Ba5Ru2O10 (C2221) by DFT (r2SCAN) -> splitting between the top valence band and the next same-spin band 0.00 eV
GaMg2CuS4 (I-42m, No. 121), (0 0 1) slab, half a plane of Mg termination above 2 S by DFT (r2SCAN) -> occupied surface-state level above the bulk VBM 0.37 eV, half the trace of the surface stress tensor (tensile positive) -1.4 N/m
Pd0.25Pt0.75Te2 (P-3m1, No. 164), random alloy by r2SCAN+rVV10 -> E_mix 1.0 meV/atom, mixing enthalpy interaction parameter 0.017 eV per shared site, D_calc 9.52 g/cm³, V/V_Vegard − 1 0.1 %
Sn2AlBa8 (C2/m, No. 12) by DFT (r2SCAN) -> magnetic moment 0.00 Bohr magnetons per atom
NbTa2B4 (Immm, No. 71) by DFT (r2SCAN) -> magnitude of e²qQ/h at the Nb site 37.3 MHz, highest nuclear quadrupole resonance frequency of niobium 5.87 MHz
ZnSiO3 (Amm2) by DFT (PBEsol) -> total (electronic + ionic) dielectric constant 6.1
ZnCoSi2O6 (C2/c) by r2SCAN+U -> energy above hull (E_hull) 12 meV/atom, D_calc 4.16 g/cm³
Ni4ZnIn (C2/m) by DFT (r2SCAN) (remark: metallic, and in good metals electrons carry most of the heat) -> B/G 3.25, longitudinal wave velocity 5.06 km s⁻¹, shear-wave speed c_s 2.36 km s⁻¹, average acoustic velocity 2.66 km s⁻¹, Θ_D 343 K, glass limit of κ_lat 1.0 W/(m·K)
HfLa2N2Se2 (I4/mmm, No. 139) by HSE06+SOC -> S_undoped(900 K) -186 μV K⁻¹
BaCa(O2)2 (P-1), electrons by HSE06+SOC -> (PF/τ)_max (600 K, abs(S) ≥ 100 μV/K) 16 ×10¹⁰ W/(m K² s)
Zn3Ag2Ba (Cmcm, No. 63) by DFT (r2SCAN) -> number of 5p electrons per barium atom in filled states 6.0, normalized first moment of the occupied Ba 5p projected density of states about E_F -13.96 eV, number of 4d electrons per silver atom in filled states 9.9, normalized first moment of the occupied Ag 4d projected density of states about E_F -5.14 eV, number of 3d electrons per zinc atom in filled states 10, normalized first moment of the occupied Zn 3d projected density of states about E_F -7.49 eV
F-43m GaP(110)/Pm-3m LaAlO3(110) interface by r2SCAN+rVV10 with HSE06 band edges -> band offset VBM(film) − VBM(substrate) 3.40 eV, band offset CBM(film) − CBM(substrate) 0.747 eV